[r2SCAN+SOC] ZrV3N4 (zirconium vanadium nitride) (I4/mmm): cell volume V = 153.6 Å³, number of atoms in the cell = 16